Calculated properties

[HSE06] NaLiTlMgSbSe4 [R3m, #160]: calculated Eg = 1.01 eV
[r2SCAN] Na3Cr3TaSe8 [R-3m, #166]: dNN(Cr–Se) = 2.57 Å, dNN(Ta–Se) = 2.61 Å, dNN(Na–Se) = 2.97 Å